{"compound": "Sn5Te6", "space_group": "R-3m", "system": "temperature: 300", "method": "Boltzmann equation in PET-OMAD, on a structure that the potential relaxed and DFT didn't", "avg. phonon linewidth/frequency (300 K, BTE, ML potential) [%]": 2.56, "coherence (tunnelling) conductivity normalised to total κL at 300 K (BTE, MLIP force constants) [%]": 14.81, "Γ_4ph/Γ_total of heat-carrying modes (300 K, BTE, ML potential) [%]": 13.9, "mean free path above which phonons carry half of the heat at 300 K (Boltzmann transport, machine-learned potential) [nm]": 13.2}
{"compound": "Li3HTe", "space_group": "Pm-3m", "system": "temperature: 300", "method": "Boltzmann equation in PET-MAD, on a structure that the potential relaxed and DFT didn't", "avg. phonon linewidth/frequency (300 K, BTE, ML potential) [%]": 11.60}